We ran SevenNet-0 (machine-learned potential) on Ge1 O8 Si1 Sn1 Zr1 [Pm] and found that its unit cell volume is 130.2 Å³ and its number of atoms in the cell is 12.

We ran HSE06 on Al3 Ga1 La2 Pd4 [P-4m2] and found that its unit cell volume is 197.2 Å³, its number of formula units Z is 1 and its volume per atom is 19.72 Å³.

We ran r2SCAN+U+rVV10 on Cu1 N2 O6 [P21/c] and found that its unit cell volume is 216.4 Å³ and its number of formula units Z is 2.

When C1 Na1 Np1 O5 [Pmn21] is calculated with r²SCAN, the unit cell volume (16 atoms) is 227.4 Å³.

We ran SCAN on Ba2 Ga1 La1 Se4 Te1 [Ima2] and found that its unit cell volume is 1105 Å³ and its number of atoms in the cell is 36.

When H1 Rb1 Se1 [P4/nmm] is calculated with r²SCAN, the unit cell volume (6 atoms) is 159.8 Å³ and the volume per atom is 26.63 Å³.

When In3Al2GaN6 [Cm] is calculated with GGA-PBEsol, the unit cell volume (Z = 2) is 313.3 Å³.

We ran r²SCAN on Pd2OF2 [I41/amd] and found that its unit cell volume is 375.6 Å³ and its number of formula units Z is 4.